DFT results

Na2Tl2Cl7 (space group C2/m) / r2SCAN+rVV10 / E_hull 131 meV/atom / cohesive energy (E_coh) 2.75 eV atom⁻¹ / volumetric mass density 3.48 g/cm³ / formation energy per atom including spin-orbit coupling -1.261 eV atom⁻¹
Gd2CdSe4 (space group Fd-3m) / r2SCAN+rVV10 / E_hull 36 meV/atom / cohesive energy (E_coh) 4.68 eV atom⁻¹ / volumetric mass density 6.06 g/cm³ [expt.: Gd2CdSe4 (Th3P4 type, I-43d): density 6.94 g/cm³]
MgGaVO4 (space group Imma) / r2SCAN+U / E_hull 0.0 meV/atom / volumetric mass density 4.82 g/cm³
Rb2PuSbTe4 (space group P2/m) / r2SCAN+rVV10 / E_hull 5 meV/atom / cohesive energy (E_coh) 3.30 eV atom⁻¹ / volumetric mass density 5.74 g/cm³
dolomite-type MgSnB2O6 / r2SCAN / E_hull 0.0 meV/atom / cohesive energy (E_coh) 5.95 eV atom⁻¹ / volumetric mass density 4.51 g/cm³ / formation energy per atom including spin-orbit coupling -2.513 eV atom⁻¹
C12H13BN8 (space group P2_1) / r2SCAN+rVV10 / E_hull 185 meV/atom / cohesive energy (E_coh) 5.02 eV atom⁻¹ / volumetric mass density 1.48 g/cm³
Li2S2 (space group P42/mnm) / r2SCAN / E_hull 50 meV/atom / cohesive energy (E_coh) 3.35 eV atom⁻¹ / volumetric mass density 1.67 g/cm³
In2TlLiI4 (space group P2/m) / r2SCAN+rVV10 / E_hull 71 meV/atom / cohesive energy (E_coh) 2.60 eV atom⁻¹ / volumetric mass density 5.19 g/cm³ / formation energy per atom including spin-orbit coupling -0.680 eV atom⁻¹
Tl4BrCl3 (space group Pmmm) / r2SCAN+rVV10 / E_hull 4 meV/atom / cohesive energy (E_coh) 3.00 eV atom⁻¹ / volumetric mass density 7.39 g/cm³ / formation energy per atom including spin-orbit coupling -1.057 eV atom⁻¹
PaY3Rb3Se8 (space group R-3m) / r2SCAN+rVV10 / E_hull 4 meV/atom / cohesive energy (E_coh) 4.89 eV atom⁻¹ / volumetric mass density 4.76 g/cm³ / formation energy per atom including spin-orbit coupling -1.957 eV atom⁻¹
CsInS2O8 (space group P-3) / r2SCAN / E_hull 0.0 meV/atom / cohesive energy (E_coh) 4.42 eV atom⁻¹ / volumetric mass density 3.78 g/cm³
Ba2PF (space group P3m1) / r2SCAN+rVV10 / E_hull 118 meV/atom / cohesive energy (E_coh) 4.47 eV atom⁻¹ / volumetric mass density 4.14 g/cm³
MgBiCsBr6 (space group P312) / r2SCAN+rVV10 / E_hull 43 meV/atom / cohesive energy (E_coh) 2.95 eV atom⁻¹ / volumetric mass density 3.97 g/cm³ / formation energy per atom including spin-orbit coupling -1.343 eV atom⁻¹
NpPbTlCl6 (space group P-31c) / r2SCAN+U / E_hull 60 meV/atom / volumetric mass density 4.53 g/cm³
C14H10Br2N2 (space group P2_1/c) / r2SCAN+rVV10 / E_hull 359 meV/atom / cohesive energy (E_coh) 5.06 eV atom⁻¹ / volumetric mass density 1.99 g/cm³
MnLuFrSe3 (space group Cmcm) / r2SCAN+rVV10 / E_hull 0.0 meV/atom / volumetric mass density 6.38 g/cm³ / formation energy per atom including spin-orbit coupling -1.630 eV atom⁻¹
BaMoP2O8 (space group P-1) / r2SCAN+U / E_hull 0.0 meV/atom / volumetric mass density 4.12 g/cm³
VFr2Cl5 (space group P4/mmm) / r2SCAN+U+rVV10 / E_hull 20 meV/atom / volumetric mass density 4.14 g/cm³ / formation energy per atom including spin-orbit coupling -1.922 eV atom⁻¹
ZnRbBr3 (space group Cmc2_1) / r2SCAN+rVV10 / E_hull 9 meV/atom / cohesive energy (E_coh) 2.82 eV atom⁻¹ / volumetric mass density 4.04 g/cm³
AcH(CN2) (space group P2_1/m) / r2SCAN / E_hull 0.0 meV/atom / cohesive energy (E_coh) 5.50 eV atom⁻¹ / volumetric mass density 6.16 g/cm³ / formation energy per atom including spin-orbit coupling -0.888 eV atom⁻¹
NiCrP2O8 (space group P1) / r2SCAN+U / E_hull 120 meV/atom / volumetric mass density 3.61 g/cm³
Ac3CeCs4S8 (space group R-3m) / r2SCAN+rVV10 / E_hull 6 meV/atom / cohesive energy (E_coh) 4.90 eV atom⁻¹ / volumetric mass density 4.94 g/cm³ / formation energy per atom including spin-orbit coupling -2.169 eV atom⁻¹
Ca4ZrTi3Ge4O20 (space group P-1) / r2SCAN / E_hull 5 meV/atom / cohesive energy (E_coh) 6.03 eV atom⁻¹ / volumetric mass density 4.23 g/cm³
KHf2N3 (space group Cmcm) / r2SCAN / E_hull 149 meV/atom / cohesive energy (E_coh) 6.12 eV atom⁻¹ / volumetric mass density 7.76 g/cm³ / formation energy per atom including spin-orbit coupling -1.459 eV atom⁻¹